DFT results

r2SCAN gives EuHP4O12 (space group P-1) an elastic constant (C24) of -2.9 GPa, an elastic constant (C25) of -7.0 GPa, an elastic constant (C26) of 5.2 GPa, an elastic constant (C34) of -7.2 GPa, an elastic constant (C35) of -10.2 GPa and an elastic constant (C36) of -1.0 GPa.
r2SCAN gives CoMoTiZr (space group P4mm) a density of states within about 0.2 eV of the Fermi level of 0.828 states/eV per atom, a mean Fermi velocity of 3.493 10⁵ m/s, a spin polarisation near the Fermi level of -6.25 % and a largest spin moment on one atom of 1.216 μB.
HSE06 predicts that Cr2Sr2O5N (space group P4/mmm) has a sizes of the largest moments within atomic spheres (Cr) of 1.69 μB, a sizes of the largest moments within atomic spheres (N) of 0.75 μB and a sizes of the largest moments within atomic spheres (O) of 0.17 μB.
r²SCAN+U gives Mn2VF6 (space group P42/mnm) a formation energy of -2.97 eV per atom.